{"formula": "TaMoRu3Ag3", "sg": "P-6m2", "xc": "r2SCAN meta-GGA", "unit cell volume (8 atoms) [Å³]": 122.4}